* Pd8Sb2S [C2/m]: r2SCAN meta-GGA average interband ε₂ between 800 and 2500 nm 35
* Rh2Zr2Ge [C2/c]: r2SCAN meta-GGA average interband ε₂ between 800 and 2500 nm 44
* Au3Cs2Sb4 [Fmmm]: r²SCAN+rVV10 average interband ε₂ between 800 and 2500 nm 7.0
* Pt3HfSc2 [Immm]: r2SCAN meta-GGA average interband ε₂ between 800 and 2500 nm 30
* Sc2ZrRh3Si3 [Amm2]: r2SCAN meta-GGA average interband ε₂ between 800 and 2500 nm 24
* GaVNbC [P6_3mc]: r2SCAN meta-GGA average interband ε₂ between 800 and 2500 nm 27
* CuMoTi2 [P4/mmm]: r2SCAN meta-GGA average interband ε₂ between 800 and 2500 nm 36
* Pt3RhZr2Si4 [P-4m2]: r2SCAN meta-GGA average interband ε₂ between 800 and 2500 nm 23
* WC-type MoC: r2SCAN meta-GGA average interband ε₂ between 800 and 2500 nm 8.3
* Ir5RhHf6 [C2/m]: r2SCAN meta-GGA average interband ε₂ between 800 and 2500 nm 30
* CoFeSrP2 [I-4m2]: r2SCAN meta-GGA average interband ε₂ between 800 and 2500 nm 22
* BiPd5Mg2 [Pbam]: r2SCAN meta-GGA average interband ε₂ between 800 and 2500 nm 48
* Pt4PdRh3 [I4/mmm]: r2SCAN meta-GGA average interband ε₂ between 800 and 2500 nm 72
* Sc4CSe2 [Cmmm]: r2SCAN meta-GGA average interband ε₂ between 800 and 2500 nm 16
* Ru5Hf4Y [P4/mmm]: r2SCAN meta-GGA average interband ε₂ between 800 and 2500 nm 21
* InAu8Ag4 [Pmm2]: r2SCAN meta-GGA average interband ε₂ between 800 and 2500 nm 39
* ScWC2 [P63/mmc]: r2SCAN meta-GGA average interband ε₂ between 800 and 2500 nm 12
* Au2F [C2]: r2SCAN meta-GGA average interband ε₂ between 800 and 2500 nm 4.3
* PtTi [Cmcm]: r2SCAN meta-GGA average interband ε₂ between 800 and 2500 nm 42
* Au3Na2Si2 [C2/m]: r2SCAN meta-GGA average interband ε₂ between 800 and 2500 nm 21
* Am2ON [R-3m]: r2SCAN meta-GGA average interband ε₂ between 800 and 2500 nm 8.4
* Zn4Ag8Y [I4/mmm]: r2SCAN meta-GGA average interband ε₂ between 800 and 2500 nm 50
* MgV6Ge6 [P6/mmm]: r2SCAN meta-GGA average interband ε₂ between 800 and 2500 nm 40
* ordered ZrNi2Ga0.5Al0.5 [P-3m1]: r2SCAN meta-GGA average interband ε₂ between 800 and 2500 nm 23